Computed values

BiGaO₁₂Pb₃Ti₂Zr in P4₂mc / r2SCAN / unit-cell volume (40 atoms) 532.4 Å³
CHfMo₂N₂ in P3̄m1 / MACE-MPA-0 (machine-learned potential) / unit cell volume 65.82 Å³ / number of atoms in the cell 6 / volume per atom 10.97 Å³
Zr2AuZn in I4/mmm / HSE12 / conventional cell volume (8 atoms) 152.5 Å³
Cd2SrAs2 in P-3m1 / PBEsol / unit cell volume (5 atoms) 124.9 Å³
Li2BeCl4 in I-42m / r2SCAN / conventional cell volume (14 atoms) 303.9 Å³ / volume per atom 21.71 Å³
Cu₂O₄SnZn in P3̄m1 / PBEsol / unit-cell volume 103.9 Å³ / number of formula units Z 1 / volume per atom 12.99 Å³
Cs₃KRb₂S₆ in Imm2 / PBEsol+D3(BJ) / unit cell volume 847.7 Å³ / number of atoms in the cell 24
BrCl₂Na₃ in P6̄m2 / PBE / volume of the unit cell (Z = 1) 148.1 Å³ / volume per atom 24.68 Å³